Computed values

Q: What does r2SCAN give for KBe4P3 (space group R-3m)?
A: The volume of the unit cell (hexagonal axes, 24 atoms) is 375.4 Å³.

Q: What does PET-OMat-S (machine-learned potential) give for the magnesium mercury zinc telluride MgHgZnTe3 (space group Imm2, orthorhombic)?
A: The volume of the unit cell is 402.5 Å³ and the number of formula units Z is 2.

Task: estimate the PET-OMat-S (machine-learned potential) result for the indium gold antimonide InAu2Sb (space group Pmma, orthorhombic).
Answer: volume of the unit cell (Z = 2) 191.6 Å³

Task: estimate the r2SCAN+rVV10 result for SnGeO (space group P-1).
Answer: volume of the unit cell 933.6 Å³ and number of formula units Z 16

Task: estimate the PBEsol result for the Co-Ir-Al-Ga compound Co3IrAlGa3 (space group Pmmm, orthorhombic).
Answer: volume of the unit cell 96.60 Å³, number of formula units Z 1 and volume per atom 12.07 Å³

Task: estimate the vdW-DF-cx result for strontium monoselenide (SrSe) (space group R3m, rhombohedral).
Answer: volume of the unit cell (hexagonal axes, 12 atoms) 364.3 Å³

Task: estimate the PET-OMAD-S (machine-learned potential) result for thortveitite-type lutetium disilicate.
Answer: volume of the unit cell 279.9 Å³ and number of formula units Z 2

Task: estimate the PBEsol result for the scandium palladium phosphide ScPdP (space group F-43m, cubic).
Answer: volume of the unit cell 207.9 Å³, number of formula units Z 4 and volume per atom 17.32 Å³

Task: estimate the PBEsol result for V3CN2 (space group Ima2, orthorhombic).
Answer: volume of the unit cell (Z = 4) 221.0 Å³

Q: What does MACE-MPA-0+D3(BJ) (machine-learned potential) give for Ac2S2Te (space group P-3m1, trigonal)?
A: The volume of the unit cell (5 atoms) is 156.8 Å³.

Q: What does r2SCAN+SOC give for Na3AgBr3I (space group Cm)?
A: The volume of the unit cell (16 atoms) is 569.5 Å³.

Task: estimate the PET-OMat-S (machine-learned potential) result for 4H-gold.
Answer: volume of the unit cell 71.84 Å³ and number of atoms in the cell 4

Task: estimate the PBEsol result for PdCuSbO (space group P4/nmm, tetragonal).
Answer: volume of the unit cell (Z = 2) 142.9 Å³

Task: estimate the r2SCAN+U result for the sodium iron oxide NaFe2O3 (space group P2, monoclinic).
Answer: volume of the unit cell 126.8 Å³ and number of formula units Z 2

Task: estimate the r2SCAN result for the zirconium telluride Zr3Te2 (space group I4/mmm, tetragonal).
Answer: volume of the unit cell 265.7 Å³ and number of atoms in the cell 10

Task: estimate the HSE06 result for Na2SO3 (space group P-3).
Answer: volume of the unit cell 159.6 Å³, number of atoms in the cell 12 and volume per atom 13.30 Å³

Q: What does PBE+U give for BaPbTi2O6 (space group Pmm2) (remark: doubtful: it relaxed to a cell whose proportions differ from the given one's by over 8%)?
A: The volume of the unit cell (Z = 1) is 130.7 Å³ and the volume per atom is 13.07 Å³.

Q: What does r2SCAN give for LiAgAlGaS4 (space group I-4, tetragonal)?
A: The volume of the unit cell is 330.6 Å³ and the number of formula units Z is 2.

Task: estimate the PET-OMat-S (machine-learned potential) result for Sn2GeSi (space group P-4m2).
Answer: volume of the unit cell (4 atoms) 116.0 Å³

Task: estimate the r2SCAN result for the Fe-Al compound Fe7Al (space group I4/mmm, tetragonal).
Answer: volume of the unit cell 189.8 Å³, number of formula units Z 2 and volume per atom 11.86 Å³

Task: estimate the PBEsol result for Cs2PbSe2O8 (space group R-3m, rhombohedral).
Answer: volume of the unit cell (hexagonal axes, Z = 3) 689.4 Å³

Task: estimate the PBE result for beta-quartz silicon(IV) oxide.
Answer: volume of the unit cell (Z = 3) 126.2 Å³

Q: What does MACE-MPA-0 (machine-learned potential) give for TaAs (space group P-62m)?
A: The volume of the unit cell (6 atoms) is 119.9 Å³.

Q: What does r2SCAN give for the lutetium scandium nitride LuScN2 (space group R-3m, rhombohedral)?
A: The volume of the unit cell (hexagonal axes, Z = 3) is 148.0 Å³.